BiGa3(BO3)4 (R32), at 600 K by r2SCAN => cubic forces at classical thermal displacements percent of harmonic 18, four phonon percent of heat carrying phonons scattering 13, tunnelling percent of conductivity 24
AgPtRhO4 (Imma), at 600 K by r2SCAN => cubic forces at classical thermal displacements percent of harmonic 19, four phonon percent of heat carrying phonons scattering 12, tunnelling percent of conductivity 13